DFT results

compound, space group, case, method, outer atoms move out from slab middle (Pt) [Å], outer atoms move out from slab middle (Pd) [Å], outer atoms move out from slab middle (Fe) [Å]
FePd3Pt4(1 1 4) surface, "I4/mmm, no. 139", "FePd3Pt4-terminated, with FePd3Pt4 beneath", r2SCAN, -0.03, 0.02, -0.12